C₄H₁₂Br₄FeP (F-43m), under biaxial strain of +2% in the (001) plane, other dimensions fixed
functional: rVV10
lowest zone-center optical phonon frequency (negative if imaginary): 37.88 cm⁻¹

Al1 Ga4 Sb5 (I-4)
functional: hybrid DFT (HSE06)
lowest zone-center optical phonon frequency (negative if imaginary): 72.92 cm⁻¹

Mg1 Pd1 Zn2 (P4/mmm)
functional: SevenNet-0 (machine-learned potential)
lowest zone-center optical phonon frequency (negative if imaginary): 101.1 cm⁻¹

As1 Ca1 Cd1 Sb1 Sr1 (Cmc2₁), uniaxial [100] strain of -1%
functional: hybrid DFT (HSE06)
lowest zone-center optical phonon frequency (negative if imaginary): 51.96 cm⁻¹

Cr2 Mn1 Ta1 (F-43m)
functional: DFT-PBEsol
lowest zone-center optical phonon frequency (negative if imaginary): 225.4 cm⁻¹

CdCu2Zn2Se5 (R3m)
functional: DFT (r2SCAN)
lowest zone-center optical phonon frequency (negative if imaginary): 27.52 cm⁻¹

CeFeGe3 (I4mm), at 5 GPa
functional: DFT-PBEsol
lowest zone-center optical phonon frequency (negative if imaginary): 114.0 cm⁻¹

InGaAsBi (P3m1), on the lattice of InGaPBi
functional: PET-OMAD-S (machine-learned potential)
lowest zone-center optical phonon frequency (negative if imaginary): 25.67 cm⁻¹

Nb2V3Fe (R-3m), -3% biaxial strain in the (0001) plane
functional: SevenNet-l3i5 (machine-learned potential)
lowest zone-center optical phonon frequency (negative if imaginary): 118.5 cm⁻¹

Co2 N1 (Pnnm), strained +3.6% in shear between [010] and [100]
functional: DFT (r2SCAN)
lowest zone-center optical phonon frequency (negative if imaginary): 120.0 cm⁻¹

As1 Nb1 Zr1 (I4/mmm), (001) plane strained biaxially by +1.6%
functional: HISS
lowest zone-center optical phonon frequency (negative if imaginary): 114.3 cm⁻¹

Fe2 Ga5 In1 Zr8 (I4/mmm)
functional: PET-OMat-S (machine-learned potential)
remark: doubtful: it relaxed to a cell whose proportions differ from the given one's by over 8%
lowest zone-center optical phonon frequency (negative if imaginary): 47.82 cm⁻¹

chalcopyrite AgGaS₂ (I-42d)
functional: hybrid DFT (HSE06)
lowest zone-center optical phonon frequency (negative if imaginary): 40.41 cm⁻¹

Au1 P1 Sr2 (Fm-3m)
functional: DFT-PBEsol
lowest zone-center optical phonon frequency (negative if imaginary): 74.07 cm⁻¹
optical birefringence (extraordinary minus ordinary): 0.000

Ba1 La1 Te2 (R-3m), (0001) plane strained biaxially by +1%
functional: SevenNet-0 (machine-learned potential)
lowest zone-center optical phonon frequency (negative if imaginary): 57.98 cm⁻¹

PdAg (C2/m)
functional: DFT (r2SCAN)
lowest zone-center optical phonon frequency (negative if imaginary): 81.66 cm⁻¹

Ag2 Ni1 Sn2 (P-6m2)
functional: DFT (r2SCAN)
lowest zone-center optical phonon frequency (negative if imaginary): 69.06 cm⁻¹

Al1 Rh1 Ti2 (P4/mmm)
functional: MACE-MPA-0 (machine-learned potential)
remark: doubtful: it relaxed to a cell whose proportions differ from the given one's by over 8%
lowest zone-center optical phonon frequency (negative if imaginary): 108.0 cm⁻¹

Hf1 Sc2 Te4 (Cmmm)
functional: DFT (r2SCAN)
lowest zone-center optical phonon frequency (negative if imaginary): 38.54 cm⁻¹

Al2 Ta1 (P6₂22), at 10 GPa
functional: hybrid DFT (HSE06)
lowest zone-center optical phonon frequency (negative if imaginary): -74.45 cm⁻¹

Ag1 Ga2 Ni2 (P-3m1), using the Pt₂AgGa₂ cell parameters
functional: DFT-PBEsol
lowest zone-center optical phonon frequency (negative if imaginary): 84.34 cm⁻¹

Cs1 F4 Tl1 Zn1 (I4mm), uniaxial [001] strain of +1%
functional: DFT (r2SCAN)
lowest zone-center optical phonon frequency (negative if imaginary): 35.79 cm⁻¹
average electronic part of the relative permittivity: 2.764
orientationally averaged refractive index in the long-wavelength limit: 1.663
optical birefringence (extraordinary minus ordinary): -0.042

MgAgAs-type TiPtGe, uniaxial [001] strain of -1%
functional: hybrid DFT (HSE06)
lowest zone-center optical phonon frequency (negative if imaginary): 204.3 cm⁻¹

I6 In2 Lu1 Rb1 (R3)
functional: DFT-PBEsol
lowest zone-center optical phonon frequency (negative if imaginary): 25.20 cm⁻¹

2-MnP₄ (P-1), (010) plane strained biaxially by +1%
functional: MACE-MPA-0+D3(BJ) (machine-learned potential)
lowest zone-center optical phonon frequency (negative if imaginary): 97.71 cm⁻¹

Al2 As2 In1 Sb1 (P3m1)
functional: PBEsol+D3(BJ)
lowest zone-center optical phonon frequency (negative if imaginary): 38.42 cm⁻¹

Co8 Pd1 (I4/mmm), under biaxial strain of +3% in the (001) plane, other dimensions fixed
functional: SevenNet-0 (machine-learned potential)
lowest zone-center optical phonon frequency (negative if imaginary): 84.35 cm⁻¹

Mo1 N1 (P6₃/mmc), uniaxial [0001] strain of +1%
functional: vdW-DF3-opt1
lowest zone-center optical phonon frequency (negative if imaginary): 111.4 cm⁻¹

BeCu2SnSeS3 (P1), at 5 GPa
functional: PET-MAD-S 1.6 (machine-learned potential)
lowest zone-center optical phonon frequency (negative if imaginary): 65.93 cm⁻¹

A15 V₃Ga
functional: PET-MAD-S 1.6 (machine-learned potential)
lowest zone-center optical phonon frequency (negative if imaginary): 100.8 cm⁻¹

Hg3 S1 Te3 Zn1 (R3m), under biaxial strain of +2.4% in the (11-20) plane, other dimensions fixed
functional: Stillinger-Weber (force field)
lowest zone-center optical phonon frequency (negative if imaginary): 55.30 cm⁻¹

Ta1 V5 W2 (I4/mmm)
functional: DFT-PBEsol
lowest zone-center optical phonon frequency (negative if imaginary): 132.2 cm⁻¹
basal-plane resistivity due to electron-phonon scattering at room temperature: 15.00 μΩ-cm
phonon-limited resistivity along the c axis at room temperature: 14.51 μΩ-cm
electron-phonon coupling constant λ: 0.776
electron mean free path (EMFP) at room temperature: 3.485 nm